DFT results

- Ti<sub>4</sub>VSiSb<sub>2</sub> (I4/mcm): r2SCAN+rVV10 largest atomic moment 1.34 μB, magnetisation 0.00 T, size of the spin polarisation at Fermi level 0.00 %, lead of parallel spins over the best other order -49 meV per magnetic atom
- (H<sub>3</sub>O)Ru<sub>3</sub>O<sub>6</sub>(SO<sub>4</sub>)<sub>2</sub> (R3m): r2SCAN+rVV10 (remark: the magnetic order is undecided) largest atomic moment 0.99 μB, magnetisation 0.06 T, size of the spin polarisation at Fermi level 4 %, lead of parallel spins over the best other order -65 meV per magnetic atom
- Lu<sub>2</sub>CoAl<sub>3</sub> (P6<sub>3</sub>/mmc): r2SCAN meta-GGA largest atomic moment 1.14 μB, magnetisation 0.00 T, size of the spin polarisation at Fermi level 0.00 %, lead of parallel spins over the best other order -23 meV per magnetic atom
- Sr<sub>4</sub>Ti<sub>4</sub>N<sub>7</sub> (P-42m): r2SCAN meta-GGA (remark: the magnetic order is undecided) largest atomic moment 0.14 μB, magnetisation 0.05 T, size of the spin polarisation at Fermi level 14 %
- Cu<sub>3</sub>MoO<sub>6</sub> (C2/c): r2SCAN meta-GGA largest atomic moment 0.58 μB, magnetisation 0.00 T, lead of parallel spins over the best other order -54 meV per magnetic atom
- Fe3Pd5 (Cmmm): r2SCAN meta-GGA largest atomic moment 3.44 μB, magnetisation 1.20 T, size of the spin polarisation at Fermi level 56 %, lead of parallel spins over the best other order 24 meV per magnetic atom
- Sr<sub>4</sub>Mo<sub>3</sub>O<sub>10</sub> (I4/mmm): r2SCAN meta-GGA largest atomic moment 0.81 μB, magnetisation 0.00 T, size of the spin polarisation at Fermi level 0.00 %
- Mn<sub>2</sub>WAl (Fm-3m): r2SCAN meta-GGA largest atomic moment 3.23 μB, magnetisation 1.05 T, size of the spin polarisation at Fermi level 4 %, lead of parallel spins over the best other order 53 meV per magnetic atom
- chalcopyrite CuFeS<sub>2</sub>: r2SCAN meta-GGA largest atomic moment 3.36 μB, magnetisation 0.00 T, lead of parallel spins over the best other order -392 meV per magnetic atom; vs lab value: ordered moment = 3.85 μB (for Fe)
- RhRu2O6 (P42/mnm): r2SCAN meta-GGA largest atomic moment 0.59 μB, magnetisation 0.00 T, size of the spin polarisation at Fermi level 0.00 %, lead of parallel spins over the best other order -22 meV per magnetic atom
- CuZn2As2O6 (Pbam): r2SCAN+U largest atomic moment 0.71 μB, magnetisation 0.00 T, lead of parallel spins over the best other order -1 meV per magnetic atom
- AgGa<sub>24</sub>B<sub>7</sub>N<sub>32</sub> (P1): r2SCAN meta-GGA (remark: the magnetic order is undecided) largest atomic moment 0.35 μB, magnetisation 0.04 T, lead of parallel spins over the best other order 0.0 meV per magnetic atom